{"formula": "cesium silver strontium chloride (CsAgSrCl4)", "sg": "P21/m", "xc": "r2SCAN+rVV10", "valence-band separation Ev1 − Ev2 [eV]": 0.02}
{"formula": "intermetallic Sc2ZrCo", "sg": "Pnma", "xc": "r²SCAN", "magnetic moment [μB/atom]": 0.00}
{"formula": "bismuth iron oxide (Bi25FeO39)", "sg": "P1", "xc": "r2SCAN+U", "atomic volume [Å³/atom]": 16.5}
{"formula": "rhombohedral silver bismuth selenide", "sg": "R-3m", "case": "interstitial H", "xc": "r2SCAN with HSE06 band edges", "(1+/0) donor level above the valence band [eV]": 0.72, "(1+/0) donor level below the conduction band [eV]": 0.00}
{"formula": "intermetallic YRh2Zn3", "sg": "P6/mmm", "xc": "vdW-DF-cx", "heat of formation [eV/atom]": -0.56}
{"formula": "Ba4In6O13", "sg": "Iba2", "xc": "r²SCAN", "remark": "without LO-TO splitting", "highest optical phonon frequency at Γ [cm-1]": 730}
{"formula": "MgCl2 (0001)/GaPO4 (0001) interface", "xc": "r2SCAN+rVV10", "work of separation per unit area [J/m^2]": 0.266, "shortest distance across the interface [Å]": 2.58, "interface dipole potential step ΔV [eV]": -0.914}
{"formula": "rubidium neptunium oxide (Rb6NpO6)", "sg": "R-3", "xc": "r²SCAN", "energy above the convex hull [meV/atom]": 0.0, "E_coh [eV/atom]": 4.05, "ρ [g/cc]": 5.01, "ΔEf with SOC [eV/atom]": -2.078}
{"formula": "Cs5TaO4Cl2", "sg": "Amm2", "xc": "r2SCAN with spin–orbit coupling", "VB spin splitting [meV]": 1, "spin-orbit-induced spin splitting in the conduction band [meV]": 0.00}
{"formula": "Y2Si(PO4)2(P2O7)", "sg": "P21212", "xc": "r²SCAN", "avg. Bader charge (Y) [e]": 2.38, "avg. Bader charge (Si) [e]": 3.36, "avg. Bader charge (P) [e]": 3.91, "avg. Bader charge (O) [e]": -1.58}
{"formula": "strontium titanium iridium oxide (SrTiIrO6)", "sg": "P312", "xc": "r²SCAN", "vibrational Helmholtz free energy at 50 K [meV/atom]": 65, "vibrational Helmholtz free energy at 100 K [meV/atom]": 63, "vibrational Helmholtz free energy at 200 K [meV/atom]": 53, "vibrational Helmholtz free energy at 298 K [meV/atom]": 34, "vibrational Helmholtz free energy at 600 K [meV/atom]": -57, "vibrational Helmholtz free energy at 1000 K [meV/atom]": -233}
{"formula": "ordered Ba0.5Sr0.5Si2O2N2", "sg": "P1", "xc": "r²SCAN", "electron effective mass in a direction tilted 5 degrees from the c axis [mₑ]": 0.79, "effective mass of electrons (12° from the normal to the a–c plane) [mₑ]": 1.7, "electron eff. mass (3° off the (100) normal) [mₑ]": 2.3}
{"formula": "ZnInAlO4", "sg": "Cmcm", "case": "In on Zn's site", "xc": "DD-RSH-CAM", "(1+/0) donor level above the valence band [eV]": 4.85, "(1+/0) donor level below the conduction band [eV]": 0.03}
{"formula": "non-crystalline Si–Se (24 at.% Si and 76 at.% Se)", "xc": "r2SCAN+rVV10", "remark": "a learned potential made the glass", "harmonic vibrational heat capacity per unit mass at 100 K [kJ/(kg K)]": 0.225, "harmonic vibrational heat capacity per unit mass at 150 K [kJ/(kg K)]": 0.275, "harmonic vibrational heat capacity per unit mass at 200 K [kJ/(kg K)]": 0.306, "harmonic vibrational heat capacity per unit mass at 250 K [kJ/(kg K)]": 0.325, "harmonic vibrational heat capacity per unit mass at 300 K [kJ/(kg K)]": 0.338, "harmonic vibrational heat capacity per unit mass at 400 K [kJ/(kg K)]": 0.352}
{"formula": "Mg2Mn5STe6", "sg": "R3m", "xc": "PET-OMat-S (machine-learned potential)", "remark": "not the ground state", "G_VRH [GPa]": 11.27, "Young's modulus (Voigt–Reuss–Hill average) [GPa]": 30.75, "stiffness matrix element C11 [GPa]": 55.56, "stiffness matrix element C12 [GPa]": 29.68, "stiffness matrix element C13 [GPa]": 26.46, "stiffness matrix element C33 [GPa]": 62.34}
{"formula": "amorphous La2Si2O7", "case": "Nb on La's site, mean over sites, Fermi level at the valence band's top, against bcc Nb and double hcp La", "xc": "r²SCAN", "remark": "the same calculation in HSE06 failed its lab check; a learned potential made the glass", "E_f (q = +2) [eV]": -0.98, "E_f (q = +1) [eV]": 1.67, "E_f (q = 0) [eV]": 5.05, "E_f (q = -1) [eV]": 9.12}
{"formula": "zinc-blende beryllium oxide", "case": "+2% biaxial strain in the (110) plane", "xc": "DD-RSH-CAM", "calculated minimum direct band gap [eV]": 11.12, "measured": "unstrained BeO (wurtzite, P63mc): band gap = 10.5 eV (approximate value)"}
{"formula": "intermetallic YRuZn", "sg": "Imma", "xc": "r²SCAN", "remark": "metallic, and in good metals electrons carry most of the heat", "B/G": 2.96, "longitudinal sound velocity vL [km s⁻¹]": 4.68, "transverse sound velocity [km s⁻¹]": 2.26, "Debye velocity [km s⁻¹]": 2.54, "θ_Debye [K]": 289, "amorphous limit of the lattice thermal conductivity [W/(m K)]": 0.75}
{"formula": "HfAu2Cu", "sg": "P4/mmm", "xc": "AM05", "D(E) averaged from about 0.2 eV below to about 0.2 eV above EF [states/eV per atom]": 0.645, "⟨vF⟩ [10⁵ m/s]": 4.586}
{"formula": "intermetallic CrCo2Ni5", "sg": "Pbam", "xc": "r²SCAN", "local magnetic moment on Cr [Bohr magnetons]": -2.54, "local magnetic moment on Co [Bohr magnetons]": 1.88}
{"formula": "Cu2HgSiSe3S", "sg": "Cm", "xc": "r²SCAN", "K0 [GPa]": 69}
{"formula": "double perovskite Sr2ScTaO6", "sg": "P21/c", "case": "vanadium dopant on a Sc site", "xc": "r2SCAN with HSE06 band edges", "(2+/1+) double donor level above the valence band [eV]": 2.31, "(2+/1+) double donor level below the conduction band [eV]": 2.78, "(1+/0) donor level above the valence band [eV]": 2.90, "(1+/0) donor level below the conduction band [eV]": 2.19, "(0/1−) acceptor level above the valence band [eV]": 3.81, "(0/1−) acceptor level below the conduction band [eV]": 1.28}
{"formula": "intermetallic La3IrAl3Sn2", "sg": "P-62m", "xc": "r²SCAN", "electric field gradient Vzz at La [×10²¹ V/m²]": -4.43, "absolute value of the nuclear quadrupole coupling constant of lanthanum [MHz]": 22.1, "position of the highest-frequency peak in the lanthanum NQR spectrum [MHz]": 4.73, "electric field gradient Vzz at Al [×10²¹ V/m²]": -2.75, "asymmetry parameter η of the Al EFG tensor": 0.02}
{"formula": "BaCu2BSe4", "sg": "I-42m", "xc": "r²SCAN", "mean imaginary part of the interband dielectric function from 800 to 2500 nm": 7.2}